Simulation summary

LiCoF₄ in P2₁/c | MACE-MPA-0 (machine-learned potential) (remark: not the ground state) | volume of the conventional unit cell (Z = 2): 140.2 Å³
Ag₃AuO₆ in P1 | r2SCAN | volume of the conventional unit cell: 127.2 Å³ | number of atoms in the cell: 10 | volume per atom: 12.72 Å³
Sr₂Sb₅As in Cm | r2SCAN | volume of the conventional unit cell: 525.7 Å³ | number of atoms in the cell: 16 | volume per atom: 32.86 Å³
ZrTi4Ir in C2/m | BEEF-vdW | volume of the conventional unit cell: 208.0 Å³ | number of atoms in the cell: 12
Ca5Mg in P4/mmm | PBEsol | volume of the conventional unit cell (Z = 1): 224.2 Å³
Sr₂TiMoO₆ in I4/m | LDA | volume of the conventional unit cell: 234.4 Å³ | number of formula units Z: 2 | volume per atom: 11.72 Å³
B2 AlRh | CHGNet 0.3.0 (machine-learned potential) | volume of the conventional unit cell: 27.14 Å³ | number of formula units Z: 1
CrRu₂ in C2/m | r2SCAN | volume of the conventional unit cell (Z = 4): 154.7 Å³
Pb₃Si₅ in C222 | LDA | volume of the conventional unit cell: 330.0 Å³ | number of atoms in the cell: 16
TiV₂C₂ in Immm | r2SCAN | volume of the conventional unit cell: 110.5 Å³ | number of formula units Z: 2 | volume per atom: 11.05 Å³
(C2H7N)(C2N2S4) in P1 | r2SCAN+D4 | volume of the conventional unit cell: 255.4 Å³ | number of formula units Z: 1 | volume per atom: 14.19 Å³
LiMgAg2 in P4/mmm | PBE | volume of the conventional unit cell: 69.88 Å³ | number of atoms in the cell: 4
C₁₆H₁₀ZnN₄O₂ in P1̄ | SevenNet-l3i5+D3(BJ) (machine-learned potential) | volume of the conventional unit cell: 308.9 Å³ | number of atoms in the cell: 33
YScGe₂ in Pmc2₁ | r2SCAN | volume of the conventional unit cell: 167.6 Å³ | number of formula units Z: 2
MgVB3 in Cmcm | r2SCAN | volume of the conventional unit cell: 187.0 Å³ | number of formula units Z: 4
In₄Al₂As₃P₃ in P3m1 | PET-OMat-S (machine-learned potential) | volume of the conventional unit cell: 311.2 Å³ | number of formula units Z: 1 | volume per atom: 25.93 Å³